Computed values

[rVV10] GeSb2S4 [R-3m, No. 166]: volume of the conventional unit cell (hexagonal axes, Z = 3) = 503.6 Å³
[rVV10] TiPt3S8 [C2/m, No. 12]: volume of the conventional unit cell (24 atoms) = 470.9 Å³, volume per atom = 19.62 Å³
[DFT-r2SCAN] BaTaCu2As3 [Pnma, No. 62]: volume of the conventional unit cell = 568.1 Å³, number of atoms in the cell = 28, volume per atom = 20.29 Å³
[r²SCAN+rVV10] KLiSiF6 [P-31c]: volume of the conventional unit cell = 238.3 Å³, number of atoms in the cell = 18
[DFT (LDA)] LaIr2Ga2 [P4/nmm, No. 129]: volume of the conventional unit cell (10 atoms) = 181.2 Å³, volume per atom = 18.12 Å³
[r²SCAN+rVV10] Ba2SrPbTe4 [Pmma, No. 51]: volume of the conventional unit cell (16 atoms) = 630.1 Å³
[DFT-r2SCAN] CuGeSbSe [R3m]: volume of the conventional unit cell (hexagonal axes, 12 atoms) = 293.3 Å³
[TM] NaLiCdO2 [P3m1, No. 156]: volume of the conventional unit cell (5 atoms) = 61.78 Å³
[DFT-r2SCAN] MoGeSi [Fdd2, No. 43]: volume of the conventional unit cell = 341.0 Å³, number of formula units Z = 8
[MACE-MPA-0 (machine-learned potential)] YAgSeTe [C2/m, No. 12]: volume of the conventional unit cell (16 atoms) = 444.3 Å³
[r²SCAN+SOC] Ag2AuGaF6 [C2/m, No. 12]: volume of the conventional unit cell (Z = 2) = 279.7 Å³
[DFT-PBEsol] Hf2CrRh [P4/mmm, No. 123]: volume of the conventional unit cell (4 atoms) = 65.40 Å³, volume per atom = 16.35 Å³
[r²SCAN+rVV10] AgGeTeSe [P4mm]: volume of the conventional unit cell = 96.84 Å³, number of atoms in the cell = 4
[PET-OMat-S (machine-learned potential)] BaPd2Ga [P63/mmc]: volume of the conventional unit cell = 195.3 Å³, number of atoms in the cell = 8, volume per atom = 24.41 Å³
[DFT-r2SCAN] Na3CoO3 [P-1, No. 2]: volume of the conventional unit cell = 189.4 Å³, number of atoms in the cell = 14
[r²SCAN+rVV10] bcc calcium: volume of the conventional unit cell (2 atoms) = 85.70 Å³, volume per atom = 42.85 Å³
[DFT-r2SCAN] YPt2Al [P63/mmc, No. 194]: volume of the conventional unit cell = 149.0 Å³, number of atoms in the cell = 8, volume per atom = 18.63 Å³
[DFT-r2SCAN] HfH2 [Pnma]: volume of the conventional unit cell = 101.5 Å³, number of atoms in the cell = 12, volume per atom = 8.460 Å³
[DFT-HSE06] In2Sn3S7 [P21/m]: volume of the conventional unit cell = 555.6 Å³, number of formula units Z = 2
[vdW-DF3-opt1] LiAs3O8 [C2/m, No. 12] (remark: doubtful: it relaxed to a cell whose proportions differ from the given one's by over 8%): volume of the conventional unit cell (Z = 2) = 271.8 Å³
[DFT-r2SCAN] In2Cu2BiSb [P-4m2]: volume of the conventional unit cell = 137.7 Å³, number of formula units Z = 1
[DFT-r2SCAN] VMo2AlN4 [P3m1]: volume of the conventional unit cell (Z = 1) = 89.97 Å³, volume per atom = 11.25 Å³
[TM] TiMoPtNi [Pmmm, No. 47]: volume of the conventional unit cell = 55.76 Å³, number of atoms in the cell = 4, volume per atom = 13.94 Å³
[rev-vdW-DF2] Hf3PtS8 [P-3m1, No. 164]: volume of the conventional unit cell (12 atoms) = 253.7 Å³